Within r2SCAN, tetragonal Os2SrP2 (I4/mmm) is found to have a vibrational free energy (50 K) of 39 meV/atom, a vibrational free energy (100 K) of 35 meV/atom, a vibrational free energy (200 K) of 17 meV/atom, a vibrational free energy (298 K) of -10 meV/atom, a vibrational free energy (600 K) of -136 meV/atom and a vibrational free energy (1000 K) of -361 meV/atom. Within r2SCAN, Y(BH4)3 (Fm-3c) is found to have a vibrational free energy (50 K) of 210 meV/atom, a vibrational free energy (100 K) of 209 meV/atom, a vibrational free energy (200 K) of 205 meV/atom, a vibrational free energy (298 K) of 198 meV/atom, a vibrational free energy (600 K) of 156 meV/atom and a vibrational free energy (1000 K) of 66 meV/atom. Ba2ZnTeO6 (Fm-3m) was studied in r2SCAN, where its vibrational free energy (50 K) equals 55 meV/atom, its vibrational free energy (100 K) equals 53 meV/atom, its vibrational free energy (200 K) equals 41 meV/atom, its vibrational free energy (298 K) equals 21 meV/atom, its vibrational free energy (600 K) equals -80 meV/atom and its vibrational free energy (1000 K) equals -270 meV/atom. Within r2SCAN+rVV10, Ba2MgSe3 (Pnma) is found to have a vibrational free energy (50 K) of 23 meV/atom, a vibrational free energy (100 K) of 17 meV/atom, a vibrational free energy (200 K) of -8 meV/atom, a vibrational free energy (298 K) of -44 meV/atom, a vibrational free energy (600 K) of -200 meV/atom and a vibrational free energy (1000 K) of -466 meV/atom. Within r2SCAN+U, tetragonal Mn2Sr3O7 (I4/mmm) is found to have a vibrational free energy (50 K) of 60 meV/atom, a vibrational free energy (100 K) of 58 meV/atom, a vibrational free energy (200 K) of 49 meV/atom, a vibrational free energy (298 K) of 32 meV/atom, a vibrational free energy (600 K) of -57 meV/atom and a vibrational free energy (1000 K) of -233 meV/atom. Within r2SCAN, monoclinic magnesium metavanadate (C2/c) is found to have a vibrational free energy (50 K) of 77 meV/atom, a vibrational free energy (100 K) of 75 meV/atom, a vibrational free energy (200 K) of 67 meV/atom, a vibrational free energy (298 K) of 51 meV/atom, a vibrational free energy (600 K) of -32 meV/atom and a vibrational free energy (1000 K) of -195 meV/atom. Ti4P3 (I-43d) was studied in r2SCAN, where its vibrational free energy (50 K) equals 47 meV/atom, its vibrational free energy (100 K) equals 46 meV/atom, its vibrational free energy (200 K) equals 36 meV/atom, its vibrational free energy (298 K) equals 16 meV/atom, its vibrational free energy (600 K) equals -85 meV/atom and its vibrational free energy (1000 K) equals -276 meV/atom. Within r2SCAN+rVV10, tetragonal CsBrF (I4/mmm) is found to have a vibrational free energy (50 K) of 20 meV/atom, a vibrational free energy (100 K) of 12 meV/atom, a vibrational free energy (200 K) of -18 meV/atom, a vibrational free energy (298 K) of -59 meV/atom, a vibrational free energy (600 K) of -230 meV/atom and a vibrational free energy (1000 K) of -515 meV/atom. trigonal UCaKCl6 (P-31c) was studied in r2SCAN+U, where its vibrational free energy (50 K) equals 23 meV/atom, its vibrational free energy (100 K) equals 16 meV/atom, its vibrational free energy (200 K) equals -10 meV/atom, its vibrational free energy (298 K) equals -48 meV/atom, its vibrational free energy (600 K) equals -208 meV/atom and its vibrational free energy (1000 K) equals -480 meV/atom. Within r2SCAN, hexagonal Hf5Si3 (P63/mcm) is found to have a vibrational free energy (50 K) of 36 meV/atom, a vibrational free energy (100 K) of 32 meV/atom, a vibrational free energy (200 K) of 15 meV/atom, a vibrational free energy (298 K) of -13 meV/atom, a vibrational free energy (600 K) of -140 meV/atom and a vibrational free energy (1000 K) of -367 meV/atom. monoclinic WBa2O3F4 (Cc) was studied in r2SCAN, where its vibrational free energy (50 K) equals 51 meV/atom, its vibrational free energy (100 K) equals 48 meV/atom, its vibrational free energy (200 K) equals 33 meV/atom, its vibrational free energy (298 K) equals 8 meV/atom, its vibrational free energy (600 K) equals -105 meV/atom and its vibrational free energy (1000 K) equals -312 meV/atom. orthorhombic PbRb2O3 (Cmc21) was studied in r2SCAN, where its vibrational free energy (50 K) equals 38 meV/atom, its vibrational free energy (100 K) equals 33 meV/atom, its vibrational free energy (200 K) equals 12 meV/atom, its vibrational free energy (298 K) equals -18 meV/atom, its vibrational free energy (600 K) equals -153 meV/atom and its vibrational free energy (1000 K) equals -391 meV/atom. monoclinic AuK2AsS4 (P21/m) was studied in r2SCAN+rVV10, where its vibrational free energy (50 K) equals 32 meV/atom, its vibrational free energy (100 K) equals 26 meV/atom, its vibrational free energy (200 K) equals 2 meV/atom, its vibrational free energy (298 K) equals -32 meV/atom, its vibrational free energy (600 K) equals -177 meV/atom and its vibrational free energy (1000 K) equals -430 meV/atom. Within r2SCAN, Mg2CoH5 (P4/nmm) is found to have a vibrational free energy (50 K) of 146 meV/atom, a vibrational free energy (100 K) of 145 meV/atom, a vibrational free energy (200 K) of 140 meV/atom, a vibrational free energy (298 K) of 130 meV/atom, a vibrational free energy (600 K) of 75 meV/atom and a vibrational free energy (1000 K) of -41 meV/atom. orthorhombic NbCa3N3 (Cmcm) was studied in r2SCAN, where its vibrational free energy (50 K) equals 55 meV/atom, its vibrational free energy (100 K) equals 54 meV/atom, its vibrational free energy (200 K) equals 43 meV/atom, its vibrational free energy (298 K) equals 24 meV/atom, its vibrational free energy (600 K) equals -73 meV/atom and its vibrational free energy (1000 K) equals -259 meV/atom. Within r2SCAN, Sr3AlN3 (P63/m) is found to have a vibrational free energy (50 K) of 53 meV/atom, a vibrational free energy (100 K) of 51 meV/atom, a vibrational free energy (200 K) of 38 meV/atom, a vibrational free energy (298 K) of 16 meV/atom, a vibrational free energy (600 K) of -89 meV/atom and a vibrational free energy (1000 K) of -285 meV/atom.